Computed values

Compound, Space group, Method, Result
Na2BiAsSe4, "P2/m, monoclinic", r²SCAN+rVV10, As quadrupolar coupling magnitude 8.12 MHz; highest nuclear quadrupole resonance frequency of arsenic 4.06 MHz
Ba2CuF7, "C2/c, monoclinic", r2SCAN, Cu quadrupolar coupling magnitude 156 MHz; highest nuclear quadrupole resonance frequency of copper 78.4 MHz
Cu3RuS4, "I-42m, tetragonal", r2SCAN, S quadrupolar coupling magnitude 9.56 MHz; highest nuclear quadrupole resonance frequency of sulfur 4.79 MHz
MoCoNi2, I-4m2, r2SCAN, Co quadrupolar coupling magnitude 4.93 MHz; highest nuclear quadrupole resonance frequency of cobalt 1.06 MHz
SrScO(AsO4), "C2/c, monoclinic", r2SCAN, Sc quadrupolar coupling magnitude 69.4 MHz; highest nuclear quadrupole resonance frequency of scandium 14.8 MHz; electric field gradient Vzz at As 1.73 ×10²¹ V/m²; (Vxx − Vyy)/Vzz at the As site 0.53; As quadrupolar coupling magnitude 13.0 MHz; highest nuclear quadrupole resonance frequency of arsenic 6.78 MHz
SrGa2Se4, "Cccm, orthorhombic", r²SCAN+rVV10, Ga quadrupolar coupling magnitude 8.57 MHz; highest nuclear quadrupole resonance frequency of gallium 4.43 MHz
Cs2TcBrCl5, "I4mm, tetragonal", r²SCAN+rVV10, Tc quadrupolar coupling magnitude 3.04 MHz; highest nuclear quadrupole resonance frequency of technetium 0.507 MHz; electric field gradient Vzz at Br 32.2 ×10²¹ V/m²; (Vxx − Vyy)/Vzz at the Br site 0.00; Br quadrupolar coupling magnitude 241 MHz; highest nuclear quadrupole resonance frequency of bromine 120 MHz
Bi2MnRhO8, "Cmmm, orthorhombic", r2SCAN, Mn quadrupolar coupling magnitude 29.2 MHz; highest nuclear quadrupole resonance frequency of manganese 8.24 MHz; electric field gradient Vzz at Rh -10.6 ×10²¹ V/m²; (Vxx − Vyy)/Vzz at the Rh site 0.97